Simulation summary

crystal  space group  system  method  remark  result
CdCu11As4S12Se4  Cm  -  N12  -  density of states within about 0.4 eV of the Fermi level 0.300 states/eV per atom
Sr3NbTi2O9  Cmmm  neutral O vacancy (site 4 of 4), 30-atom cell  PBEsol  -  density of states within about 0.4 eV of the Fermi level 0.285 states/eV per atom
Pd5In  R32  Zn substituting for Pd (next to 2 In and 10 Pd), 1 in 20  PBEsol  doubtful  density of states within about 0.4 eV of the Fermi level 0.727 states/eV per atom
CaPuO4  R-3m  neutral Ca-on-Pu antisite, 24-atom cell  PBEsol+U  doubtful  density of states within about 0.4 eV of the Fermi level 0.412 states/eV per atom; spin polarisation near the Fermi level 0.42 %
monoclinic SSe₇TaW₃  Cm  neutral vacancy on the selenium sublattice (site 6 of 7), calculated in a cell of 24 atoms  rVV10  -  density of states within about 0.4 eV of the Fermi level 0.378 states/eV per atom
rhombohedral Co₃Ni₃Ru₂Ta₂Ti₂  R3m  (1,1) superlattice  PBEsol  -  density of states within about 0.4 eV of the Fermi level 1.322 states/eV per atom
Sr3In2Sn2  Immm  Zn substituting for Sn, 1 in 10  r2SCAN+SOC  -  density of states within about 0.4 eV of the Fermi level 0.351 states/eV per atom
Heusler AlFe₂Mn  -  platinum substituting for aluminum, Pt doping level: 25%  HSE06  not the ground state  density of states within about 0.4 eV of the Fermi level 0.383 states/eV per atom; spin polarisation near the Fermi level -31.07 %; net spin moment of the cell 40.39 μB; largest spin moment on one atom 4.128 μB
trigonal Al₃In₃P₅Sb  P3m1  +1.5% (10-10) biaxial strain  PBEsol  -  density of states within about 0.4 eV of the Fermi level 0.112 states/eV per atom; energy relative to the unstrained cell 3.946 meV/atom; mean in-plane stress, positive in tension 1.782 GPa
monoclinic CGe₃Si₈  Cm  -  LDA  -  density of states within about 0.4 eV of the Fermi level 0.084 states/eV per atom
monoclinic Cu₂GeHgS₂SeTe  Cm  -  PBEsol  -  density of states within about 0.4 eV of the Fermi level 0.136 states/eV per atom; highest zone-centre vibration of the computed cell 317.9 cm⁻¹; energy of mixing from Cu2HgGeS3Se and Cu2HgGeTe3Se in the Cm structure 24.42 meV/atom
orthorhombic BiIn₂Se₄  Imma  -  r2SCAN+rVV10+SOC  -  density of states within about 0.4 eV of the Fermi level 0.310 states/eV per atom
trigonal C₄Nb₆TaW  P3m1  -0.5% (0001) biaxial strain  r2SCAN  -  density of states within about 0.4 eV of the Fermi level 0.378 states/eV per atom; energy relative to the unstrained cell 1.127 meV/atom; mean in-plane stress, positive in tension -2.677 GPa
trigonal AsPRu₃  P3m1  (1,1) superlattice  PBEsol  -  density of states within about 0.4 eV of the Fermi level 0.665 states/eV per atom
B11 AgTi  P4/nmm  -  r2SCAN  doubtful: the average over energy may be far from the value at the Fermi level itself, and can even change the other way  density of states within about 0.4 eV of the Fermi level 0.518 states/eV per atom
tetragonal Be₁₂Mo  I4/mmm  neutral vacancy on the beryllium sublattice (10-fold site), calculated in a cell of 52 atoms  r2SCAN  -  density of states within about 0.4 eV of the Fermi level 0.166 states/eV per atom
tetragonal AlZn  P4/nmm  neutral interstitial oxygen, calculated in a cell of 32 atoms  PBEsol  doubtful  density of states within about 0.4 eV of the Fermi level 0.327 states/eV per atom
Mg5Rh6Sn  C2/m  -  GAM  -  density of states within about 0.4 eV of the Fermi level 0.528 states/eV per atom
orthorhombic Sn₄Ta₃V  Amm2  -  PBEsol  -  density of states within about 0.4 eV of the Fermi level 0.756 states/eV per atom; shear modulus (Hill average) 42.43 GPa; Young's modulus (Hill average) 112.7 GPa; highest zone-centre vibration of the computed cell 217.4 cm⁻¹; energy of mixing from VSn and TaSn in the I4/mmm structure 20.36 meV/atom; Poisson's ratio (Hill average) 0.328
monoclinic Cu₃In₂Pd₄  C2/m  neutral copper on the palladium site (next to 6 Cu, 3 In and 3 Pd), calculated in a cell of 36 atoms  optB88-vdW  -  density of states within about 0.4 eV of the Fermi level 0.339 states/eV per atom
orthorhombic Co₂Sc₃Si₃  Cmcm  antimony substituting for silicon (next to 3 Co, 5 Sc and 1 Si), on 1 of 18 sublattice sites  r2SCAN  -  density of states within about 0.4 eV of the Fermi level 0.591 states/eV per atom
tetragonal Al₂NP  P4/mmm  -  LDA (VWN)  -  density of states within about 0.4 eV of the Fermi level 0.190 states/eV per atom
trigonal Au₂Ge₂ScY  P3m1  -  r2SCAN  doubtful: the average over energy may be far from the value at the Fermi level itself, and can even change the other way  density of states within about 0.4 eV of the Fermi level 0.406 states/eV per atom
ZrCuGeP  P4/nmm  -  r2SCAN  -  density of states within about 0.4 eV of the Fermi level 0.164 states/eV per atom
hexagonal Pd₂SnY  P6₃/mmc  neutral palladium self-interstitial, calculated in a cell of 32 atoms  r2SCAN+SOC  -  density of states within about 0.4 eV of the Fermi level 0.473 states/eV per atom
monoclinic Ag₄Cu₃Pt  C2/m  -  r2SCAN  -  density of states within about 0.4 eV of the Fermi level 0.262 states/eV per atom; energy of mixing from Pt5Cu3 and Ag5Cu3 in the R-3m structure -1.854 meV/atom
cubic Ca₄Cu  Pm-3m  lithium substituting for copper, on 1 of 8 sublattice sites  PBEsol  -  density of states within about 0.4 eV of the Fermi level 1.067 states/eV per atom
B2Al4N5As  P3m1  -  HSE06  -  density of states within about 0.4 eV of the Fermi level 0.061 states/eV per atom
monoclinic Fe₈GaHf₃  Cm  neutral iron on the hafnium site (next to 12 Fe, 3 Ga and 1 Hf), calculated in a cell of 36 atoms  vdW-DF2  -  density of states within about 0.4 eV of the Fermi level 0.983 states/eV per atom; spin polarisation near the Fermi level -9.67 %; net spin moment of the cell 37.11 μB; largest spin moment on one atom 2.589 μB
Ti3C2O  C2/m  V substituting for Ti (site 1 of 2), 1 in 18  PBEsol  -  density of states within about 0.4 eV of the Fermi level 0.347 states/eV per atom
cubic In₃N₄Y  Pm-3m  neutral vacancy on the indium sublattice, calculated in a cell of 32 atoms  r2SCAN  -  density of states within about 0.4 eV of the Fermi level 0.529 states/eV per atom
Nb14MoRh  P4/mmm  Zr substituting for Nb (site 1 of 5), 1 in 28  HSE06  -  density of states within about 0.4 eV of the Fermi level 0.883 states/eV per atom